DFT-r2SCAN run on TiNbTaHfO8 in Cmm2 (remark: another spin order may be lower) finished: net magnetic moment = 2.00 μB/formula unit
DFT-r2SCAN run on ZnNi2Gd2 in P4/mbm finished: net magnetic moment = 0.00 μB/formula unit
PBE+U run on Co3MnBa6O12 in C2 (remark: another spin order may be lower) finished: net magnetic moment = 6.01 μB/formula unit
DFT-PBE run on RuTiCa2O6 in I4/m (remark: another spin order may be lower) finished: net magnetic moment = 2.0 μB/formula unit
DFT-r2SCAN run on Co3Mo2WP3 in Amm2 finished: net magnetic moment = 0.54 μB/formula unit
r2SCANh run on Nb16NiBa7O48 in P1 finished: net magnetic moment = 2.00 μB/formula unit
r2SCAN+rVV10 run on SnBaS3 in Pnma finished: net magnetic moment = 0.00 μB/formula unit
DFT-r2SCAN run on CdCoO2 in P4/nmm (remark: not the ground state) finished: net magnetic moment = 3.02 μB/formula unit